Simulation summary

Cs2SiH6 [Fm-3m], +1% uniaxial strain along [001]; HSE06; crystal density 3.190 g/cc; mean NN distance 1.929 angstrom; minimum distance from Si to its nearest neighbors 1.607 angstrom; first-shell Si bond distance (max.) 1.607 angstrom; average strain perpendicular to the loading direction -0.310 %
P42/nmc HfO2(001) on P41212 SiO2(001); r2SCAN+rVV10 with HSE06 band edges; valence band discontinuity ΔE_v (positive if higher in HfO2) 0.74 eV; conduction band discontinuity ΔE_c (positive if higher in HfO2) -0.51 eV
Li3Mg5PbBi3 [R3m]; r2SCAN+rVV10; E_hull 6 meV atom⁻¹; cohesive energy 2.49 eV per atom; crystal density 5.22 g/cc; E_form (SOC) -0.414 eV per atom
FrNaCdS2 [I-4m2]; r2SCAN+rVV10 shifted to the HSE06 gap; long-wavelength limit of the optical refractive index n_∞ 2.12; ε_inf 4.48; refractive index at 589 nm 2.24; optical birefringence (λ → ∞) 0.043; 589 nm birefringence 0.043; direct absorption onset at α = 1 μm⁻¹ 2.68 eV
Li2CaGeSe4 [I-42m]; r2SCAN; in-plane (ab) hole effective mass 0.51 m_0; m*_h,∥c 1.4 m_0
Ba6Al4(B6O13)(B6O14)(BO3)2 [P-1]; r2SCAN; formation energy per atom -2.96 eV per atom
C24H32N4O6 [P-1]; r2SCAN+rVV10; NN H–N separation 1.02 angstrom; NN H–O separation 1.02 angstrom; NN C–H separation 1.08 angstrom; NN C–O separation 1.22 angstrom; NN C–N separation 1.34 angstrom; C–C nearest-neighbor distance 1.38 angstrom
Hf3Mn2Al [P4/mmm]; r2SCAN; ρλ along the worst axis 41.2 ×10⁻¹⁶ Ω m²